{"formula": "SrSn2P2", "sg": "R-3m", "xc": "r²SCAN", "ρ_calc [g/cm^3]": 4.90, "ΔE vs. competing phases [meV atom⁻¹]": -11, "cohesive energy (E_coh) [eV/atom]": 3.61}
{"formula": "Cu9Ge", "sg": "P1", "xc": "r²SCAN", "ρ_calc [g/cm^3]": 9.08, "ΔE vs. competing phases [meV atom⁻¹]": 9, "cohesive energy (E_coh) [eV/atom]": 3.88, "DOS at the Fermi level [per eV per atom]": 0.29}
{"formula": "TiTaN", "sg": "P3m1", "xc": "r²SCAN+rVV10", "ρ_calc [g/cm^3]": 10.58, "ΔE vs. competing phases [meV atom⁻¹]": 45, "cohesive energy (E_coh) [eV/atom]": 7.30, "DOS at the Fermi level [per eV per atom]": 0.25}
{"formula": "non-crystalline Fe65Si35", "xc": "r²SCAN", "remark": "a learned potential made the glass", "density d [g/cm^3]": 6.52}
{"formula": "RbAlTe2", "sg": "C2/c", "xc": "r²SCAN", "ρ_calc [g/cm^3]": 3.874, "average nearest-neighbor distance [Å]": 2.915, "a [Å]": 8.508, "b [Å]": 12.64, "lattice parameter c [Å]": 6.575, "β (conventional cell) [°]": 116.9}
{"formula": "NaNiAsO4", "sg": "R-3", "xc": "r²SCAN", "ρ_calc [g/cm^3]": 3.94, "ΔE vs. competing phases [meV atom⁻¹]": -10, "cohesive energy (E_coh) [eV/atom]": 4.40}
{"formula": "non-crystalline Co84Zr16", "xc": "r²SCAN", "remark": "a learned potential made the glass", "volumetric mass density [g/cm^3]": 8.427, "formation energy E_f [eV/atom]": -0.019}
{"formula": "amorphous Si56Al25Ta19 oxynitride with 29% N", "xc": "a learned potential", "volumetric mass density [g/cm^3]": 3.786, "number density [atoms/nm³]": 74.387, "mean cation coordination number": 4.250}
{"formula": "Ni3Au", "sg": "P63/mmc", "xc": "r²SCAN", "ρ_calc [g/cm^3]": 12.54, "average nearest-neighbor distance [Å]": 2.503, "a [Å]": 5.200, "lattice parameter c [Å]": 4.221, "Au-site bond length averaged over the 12 nearest neighbours [Å]": 2.618}
{"formula": "LaReO4F2", "sg": "P21/c", "xc": "r²SCAN+rVV10", "ρ_calc [g/cm^3]": 6.48, "cohesive energy (E_coh) [eV/atom]": 6.11}
{"formula": "KCaSb", "sg": "P63/mmc", "xc": "r²SCAN", "ρ_calc [g/cm^3]": 3.462, "average nearest-neighbor distance [Å]": 3.338, "a [Å]": 5.629, "lattice parameter c [Å]": 7.026, "Ca-site bond length averaged over the 11 nearest neighbours [Å]": 3.540}
{"formula": "BaCoO2", "sg": "P3121", "xc": "r²SCAN+U", "ρ_calc [g/cm^3]": 5.63, "ΔE vs. competing phases [meV atom⁻¹]": -2}